r2SCAN+rVV10 with HSE06 band edges run on SrLaAuSe2S (No. 63), Se vacancy, at the allowed chemical potentials that minimize its formation energy (remark: further charges may be stable) finished: formation energy with Fermi level at valence band top (charge +2) = 0.99 eV, formation energy with Fermi level at valence band top (charge +1) = 1.61 eV, formation energy with Fermi level at valence band top (charge 0) = 1.94 eV
r2SCAN with HSE06 band edges run on tetragonal ZrO2, substitutional As on the O site, at the allowed chemical potentials that minimize its formation energy (remark: further charges may be stable) finished: formation energy with Fermi level at valence band top (charge 0) = 5.97 eV, formation energy with Fermi level at valence band top (charge -1) = 9.14 eV
r2SCAN+rVV10 with HSE06 band edges run on CdZnSe2 (No. 115), Zn vacancy, at the allowed chemical potentials that minimize its formation energy (remark: further charges may be stable) finished: formation energy with Fermi level at valence band top (charge +3) = 2.05 eV, formation energy with Fermi level at valence band top (charge +2) = 1.63 eV, formation energy with Fermi level at valence band top (charge 0) = 2.16 eV, formation energy with Fermi level at valence band top (charge -1) = 2.37 eV, formation energy with Fermi level at valence band top (charge -2) = 3.23 eV
r2SCAN with HSE06 band edges run on chalcopyrite GaAlN2, substitutional Mg on the Ga site, at the allowed chemical potentials that minimize its formation energy (remark: further charges may be stable) finished: formation energy with Fermi level at valence band top (charge 0) = 2.13 eV, formation energy with Fermi level at valence band top (charge -1) = 2.96 eV
r2SCAN+rVV10 with HSE06 band edges run on CaAgSbTe3 (No. 11), Ca vacancy, at the allowed chemical potentials that minimize its formation energy finished: formation energy with Fermi level at valence band top (charge 0) = 0.87 eV, formation energy with Fermi level at valence band top (charge -1) = 0.88 eV, formation energy with Fermi level at valence band top (charge -2) = 0.89 eV
r2SCAN with HSE06 band edges run on MgCd3O4 (P-43m), Mg on Cd's site, in the growth that favours it most finished: formation energy with Fermi level at valence band top (charge +2) = 0.72 eV
r2SCAN with HSE06 band edges run on Ag2SiSe3 (P21/c), Pm on Ag's site, site 4e at 0.27 0.54 0.76, in the growth that favours it most (remark: further charges may be stable) finished: formation energy with Fermi level at valence band top (charge +2) = 0.00 eV, formation energy with Fermi level at valence band top (charge +1) = 1.50 eV, formation energy with Fermi level at valence band top (charge 0) = 2.85 eV
r2SCAN with HSE06 band edges run on NaBa4Sb3O12 (Im-3m), N on O's site, site 12d at 0.25 0 0.5, in the growth that favours it most finished: formation energy with Fermi level at valence band top (charge +1) = 2.02 eV, formation energy with Fermi level at valence band top (charge 0) = 3.33 eV, formation energy with Fermi level at valence band top (charge -1) = 5.33 eV